[HSE06] NbVW2 (Fm-3m): density of states within about 0.2 eV of the Fermi level = 0.630 states/eV per atom, mean Fermi velocity = 7.164 10⁵ m/s
[r2SCAN+D3(BJ)+SOC] MgPt₃ (#221): density of states within about 0.2 eV of the Fermi level = 0.879 states/eV per atom, mean Fermi velocity = 4.046 10⁵ m/s